Computed values

Compound	Symmetry	Functional	Wavenumber of the lowest-lying optical phonon at the Brillouin zone centre (negative if imaginary) [cm⁻¹]
IrCu2Al	F-43m	r2SCAN	147.2